First-principles data

At the r2SCAN linear response level, Sr2Cu2CoO2S2 (space group I4/mmm) shows a linear-response Curie–Weiss temperature Θ$_{CW}$ of -566 K.
At the LDA level, B2 AlCo (space group Pm$\bar{3}$m) shows a bulk modulus B of 210 GPa. In experiments on it, the bulk modulus is 162 GPa (CsCl type).
According to PBE, rock-salt SrSe (space group Fm-3m) has an ε(0) of 11.9. In experiments on it, the static permittivity is 8.5.
At the PBE level, RbLiF2 (space group C2/c) shows a theoretical density of 3.26 g/cm3, an energy above the lowest-energy combination of other phases of 1 meV atom⁻¹ and an atomization energy per atom of 3.98 eV per atom.
According to PBE, cubic K$_2$TeCl$_6$ has an effective mass of electrons of 0.62 m₀.
According to r²SCAN, rhombohedral ZnSiF$_6$ (space group R$\bar{3}$) has a theoretical density of 3.90 g/cm3, an energy above the lowest-energy combination of other phases of -31 meV atom⁻¹ and an atomization energy per atom of 4.54 eV per atom.
At the r²SCAN level, cubic RhHf (space group Pm$\bar{3}$m) shows a theoretical density of 13.56 g/cm3, an energy above the lowest-energy combination of other phases of 71 meV atom⁻¹, an atomization energy per atom of 6.78 eV per atom and a DOS at the Fermi level of 0.86 per eV per atom.
According to r2SCAN+rVV10, rhombohedral SnSe (space group R3m) has a magnetic moment per atom of 0.00 μB/atom.
According to PBEsol+DMFT at 600 K, paramagnetic, tetragonal AlNiAc$_2$O$_6$ (space group I4/mmm) (double counting: following, kelvin: 600) has a DMFT band gap in the paramagnetic phase of 0.0 eV, an effective mass enhancement from dynamical mean-field theory of 3.6, an electronic specific heat coefficient γ per formula unit from dynamical mean-field theory of 30.0 mJ/(mol K²), a largest persistent on-site moment along one axis in the paramagnetic DMFT solution of 1.0 Bohr magnetons and a maximum instantaneous local moment along a single axis (DMFT) of 1.36 Bohr magnetons.
At the r²SCAN level, orthorhombic Al$_2$Tc$_3$MoB$_4$ (space group Pmm2) shows a cell volume per atom of 10.9 A^3/atom.
At the r²SCAN level, orthorhombic Si$_2$CN$_2$H$_2$ (space group Cmc2$_1$) shows a theoretical lowest direct bandgap of 5.79 eV.
At the PBEsol level, rhombohedral GeS (space group R3m) shows a minimum optical phonon frequency ω$_{min}$ at the Γ point (imaginary modes negative) of 88.79 1/cm.